Computed values

VO2 in Pca21, (010) surface, top layer O, then V, O and O; r²SCAN+U; filled surface states above valence top 0.27 eV; tensile surface stress averaged over directions -3.4 N/m
TiO2(B) in C2/m, (010) surface, top layer TiO2, then TiO2; DFT-r2SCAN; filled surface states above valence top 0.39 eV; tensile surface stress averaged over directions 2.4 N/m
PbTi2O6 in C2/m, (10-1) surface, top layer O, then O and Ti; DFT-r2SCAN; filled surface states above valence top 0.25 eV; empty surface states below conduction bottom 0.28 eV; tensile surface stress averaged over directions 3.0 N/m
Rb3Ta(O2)4 in I-42m, (110) surface, top layer half a plane of Rb, then O; DFT-r2SCAN; filled surface states above valence top 0.25 eV; tensile surface stress averaged over directions 0.2 N/m
NaNb3O8 in Ibam, (011) surface, ending in O over O and 2 O; DFT-r2SCAN; filled surface states above valence top 0.30 eV; tensile surface stress averaged over directions 4.7 N/m
RbIn3S5 in P2/m, (100) surface, top layer half a plane of S, then S and InS; r²SCAN+rVV10; filled surface states above valence top 0.42 eV; tensile surface stress averaged over directions 0.5 N/m
half-Heusler TiCoAs, (110) surface, top layer TiCoAs, then TiCoAs; DFT-r2SCAN; filled surface states above valence top 0.40 eV; empty surface states below conduction bottom 0.85 eV; tensile surface stress averaged over directions 1.4 N/m
spinel ZnFe2O4 in Fd-3m, (110) surface, ending in half a plane of O over half a plane of Fe, half a plane of O and ZnFeO2; r²SCAN+U; filled surface states above valence top 0.45 eV; tensile surface stress averaged over directions -0.6 N/m
BaZn2Si2O7 in Cmcm, (110) surface, top layer 2 O, then Si; DFT-r2SCAN; filled surface states above valence top 0.51 eV; tensile surface stress averaged over directions -0.2 N/m
Rb2AgCl3 in Pnma, (101) surface, ending in Ag over 2 Cl; r²SCAN+rVV10; filled surface states above valence top 0.27 eV; tensile surface stress averaged over directions 0.1 N/m
Y2CuO4 in Cmce, (111) surface, top layer half a plane of O, then 2 Y; DFT-r2SCAN; filled surface states above valence top 0.42 eV; tensile surface stress averaged over directions 1.1 N/m
NaLaNiWO6 in P21/m, (100) surface, top layer 2 O, then O and LaNiW; r²SCAN+U; filled surface states above valence top 0.23 eV; empty surface states below conduction bottom 0.76 eV; tensile surface stress averaged over directions 0.0 N/m